Computed values

Li2NiSi2 (I41/amd); DFT-r2SCAN; unit cell volume (20 atoms) 260.4 Å³
TiMoCoAl (Pmmm, #47); EAM (force field) (remark: doubtful: it relaxed to a cell whose proportions differ from the given one's by over 8%); conventional cell volume 62.42 Å³; number of atoms in the cell 4